Computed values

When TiTe (space group P-6m2) is calculated with HSE, the calculated Eg (with SOC) is 0.00 eV. We ran r2SCAN-L on IrCu2Ti (space group Fm-3m) and found that its volume per atom is 13.4 Å³/atom. When the Ba2SiP2 (001) surface (space group P2_1/c) (Si-terminated, with Ba beneath, from the bulk band edges) is calculated with r2SCAN+rVV10, the VBM depth below vacuum is 2.97 eV. When non-crystalline Si0.76Al0.24O1.88 is calculated with r2SCAN+rVV10 (remark: a learned potential made the glass; the cells have voids), the mean Born charge of Al is 2.60 e, the mean Born charge of O is -1.61 e and the mean Born charge of Si is 3.18 e. We ran r2SCAN with HSE06 band edges on a N-on-O substitution in ErKO2 (space group R-3m) and found that its unpaired-electron count n_unp at a net charge of +2 is 1, its unpaired-electron count n_unp at a net charge of +1 is 2, its unpaired-electron count n_unp at a net charge of 0 is 1 and its unpaired-electron count n_unp at a net charge of -1 is 0.00. When Ta4NiGa (space group I422) is calculated with r²SCAN, the compression modulus is 215 GPa. When ZnCd2Te2Se (space group Cmc2_1) (T = 300 K) is calculated with r2SCAN+rVV10, the a-axis κph within one 100 nm crystallite is 1.6 W/m-K, the single-grain lattice thermal conductivity κl (b axis, 100 nm grain) is 1.7 W/m-K and the lattice contribution to the thermal conductivity along c within one grain of size 100 nm is 1.8 W/m-K. We ran r²SCAN on Ag2Au6Sb (space group C2/m) and found that its interband contribution to ε2 at 3 eV is 8.2 and its interband contribution to ε2 at 5 eV is 4.9.